Calculated properties

Within AM05, Ge₃Si [P3m1, trigonal] (remark: doubtful: the gap is so narrow that the bands may be crossed or inverted) is found to have a computed minimum direct band gap of 0.029 eV.
Within DFT-r2SCAN, the potassium copper palladium oxide KCu₃PdO₆ [R3̄m, rhombohedral] is found to have a density of 3.78 g/cm3, an energy relative to competing phases of 16 meV/atom, a cohesion energy of 3.88 eV/atom and a N(EF) of 0.21 per eV per atom.
Within the Bethe-Salpeter equation (on r2SCAN's bands), the lead platinum fluoride PbPtF₆ [R3̄, rhombohedral] (gap: HSE06) is found to have a lowest singlet exciton binding energy from the Bethe–Salpeter equation of 2.985 eV, an energy of the first bright exciton relative to the lowest singlet exciton of 2298 meV, a total oscillator strength per unit volume of the lowest-energy bright exciton of 0.21 per nm³, a f_osc (first bright exciton, optimal polarization) of 0.3 per nm³ and an exciton singlet–triplet splitting of 511.4 meV.
Gd₆NiAl₂ intermetallic [Immm, orthorhombic] was studied in DFT-r2SCAN, where its largest atomic magnetic moment equals 7.36 μB, its saturation magnetization equals 0.00 T, its abs((N_↑ − N_↓)/(N_↑ + N_↓)) at EF equals 0.0 % and its min(E_non-FM) − EFM equals -21 meV per magnetic atom.